HfMoS₄ in Pm / rVV10 / lowest zone-center optical phonon frequency (negative if imaginary): 92.26 1/cm